Task: estimate the r²SCAN result for Sc<sub>3</sub>AsSe (R3m).
Answer: volume of the unit cell (hexagonal axes, Z = 3) 332.6 Å³ and volume per atom 22.17 Å³

Q: What does optB88-vdW give for rhombohedral GeTe?
A: The volume of the unit cell (hexagonal axes) is 170.8 Å³, the number of formula units Z is 3 and the volume per atom is 28.47 Å³.